DFT results

r2SCAN+U run on BaCo2Si2O7 in C2/c finished: elastic constant C46 = -0.5 GPa
r2SCAN meta-GGA run on HfZrNbAu in P4mm finished: width of the photon-energy range with hyperbolic dispersion = 0.00 eV, mean imaginary part of the interband dielectric function from 800 to 2500 nm = 40
r2SCAN meta-GGA run on Ba3Nb5O15 in P4/mbm, (101) surface, ending in O (out of NbO2) over Nb (out of NbO2), 2 O (out of NbO2), BaO2, NbO (out of NbO2), BaNbO3 and NbO2 finished: change in distance of the outermost O atoms from the slab midplane on relaxation = 0.36 Å
r2SCAN+rVV10 run on C15H17FN2O2 in P-1 finished: cell volume per atom = 8.8 Å3/atom
HSE06 + SOC run on Zr2Ni2AlSb in I-42d finished: a-axis Seebeck coefficient αa (undoped, T = 600 K) = -294 uV/K, a-axis Seebeck coefficient αa (undoped, T = 900 K) = -246 uV/K, intrinsic Seebeck coefficient along the c axis at 600 K = -618 uV/K, intrinsic Seebeck coefficient along the c axis at 900 K = -435 uV/K
r2SCAN meta-GGA run on NbSiC2 in Pmn21, neutral V(C) defect (next to 3 Nb and 1 Si), 32-atom cell, from the pure elements finished: formation energy = 1.13 eV
r2SCAN meta-GGA run on SnP3O9 in P312 finished: main Raman peak position = 1356 cm-1, percent area of the most intense Raman band = 17, scattering efficiency of the most intense Raman band = 59 ×10⁻⁹ per cm per sr, sum of the scattering efficiencies of all Raman lines = 340 ×10⁻⁹ per cm per sr, mean optical dielectric constant = 2.41
DFT (PBEsol) run on Rb2K2MgBi2 in R-3m finished: formation energy from the elements = -0.33 eV atom⁻¹
HSE06 hybrid DFT run on LuTeF in R-3m finished: lowest zone-center optical phonon frequency (negative if imaginary) = 18.14 cm-1
HSE06 hybrid DFT run on K2Pb(SeO3)2 in R-3m finished: computed bandgap = 4.40 eV
r2SCAN meta-GGA run on DyCuSi in P63/mmc, (10-12) surface (remark: on (10−12), with the saddle 0.28 eV below the gas) finished: r2SCAN activation energy for NH3 dissociation from the gas phase = 0.00 eV
HSE06 hybrid DFT run on Co3Fe(PO4)4 in Pm finished: ε_inf = 4.03, optical index n = 2.01, optical anisotropy Δn = 0.287, sub-bandgap reflectance = 0.112, electronic dipole polarizability = 32.4 Å³ per formula unit
PBEsol0 run on Mg2HgZn3Te6 in P3m1, on the lattice of Cd2HgZn3Te6 finished: computed bandgap = 1.93 eV
r2SCAN meta-GGA run on BaEu2ZnO5 in Pnma finished: average vibrational frequency of the barium atoms = 90 cm-1, average vibrational frequency of the europium atoms = 143 cm-1, average vibrational frequency of the zinc atoms = 190 cm-1, average vibrational frequency of the oxygen atoms = 338 cm-1
PBEsol+DMFT run on TiVW4N6 in Pm, neutral N vacancy (site 1 of 6), 24-atom cell finished: maximum long-time d-shell magnetic moment in the paramagnetic phase = 0.221 μB, largest instantaneous d-shell magnetic moment = 1.754 μB
r2SCAN with HSE06 band edges run on Ra2In2O5 in Ima2, No. 46, Dy atom occupying an In lattice site, 4a site (0, 0, 0.5), most favorable growth conditions for the defect (remark: Its formation energy is below zero at every Fermi level, so either the crystal takes up this defect in bulk, or a competing phase that would limit it isn't listed) finished: defect formation enthalpy with the Fermi energy at midgap = -0.34 eV
strained cells' levels (r2SCAN, without spin-orbit coupling) run on Cu3BO3 in R-3c, temperature: 600, bands: hse06, carriers: holes, doping: 19 finished: valence-band deformation potential = 3.8 eV
r2SCAN+U run on MgCoMnF6 in P-31c finished: hole eff. mass (ab plane) = 11 mₑ, effective hole mass along the crystallographic c axis = 3.4 mₑ
r2SCAN meta-GGA run on CeRhSb in F-43m finished: energy above the hull (EAH) = 29 meV atom⁻¹, E_coh = 5.04 eV atom⁻¹, mass density = 8.45 g/cm3, formation energy per atom including spin-orbit coupling = -1.064 eV atom⁻¹
r2SCAN+rVV10 run on Ba3TeS2(10-11) slab in P-3m1, outermost layer half a layer of Ba, subsurface S, Ba and Te finished: surface energy σ = 0.61 J/m2
r2SCAN meta-GGA run on CoNi9Ga2 in P4/mmm finished: unscreened plasma energy of the conduction electrons = 4.24 eV, lowest bare plasma energy over all polarisations = 3.68 eV, lowest-energy plasmon = 13.10 eV, localised surface plasmon Q factor (−ε1/ε2) for 633 nm light = 0.55, total solar absorptance of an opaque surface = 30 %, visible light transmittance of a 10 nm film = 19 %
r2SCAN + SOC run on MgCrPd14 in P4/mmm finished: μ₀M_spin = 0.11 T
HSE06 hybrid DFT run on CaFe2Si2 in Fmmm (remark: doubtful) finished: cell volume per atom = 16.8 Å3/atom
r2SCAN meta-GGA run on TlGaSiO4 in P31c finished: energy above the hull (EAH) = 0.0 meV atom⁻¹, E_coh = 5.23 eV atom⁻¹, mass density = 5.64 g/cm3, formation energy per atom including spin-orbit coupling = -2.210 eV atom⁻¹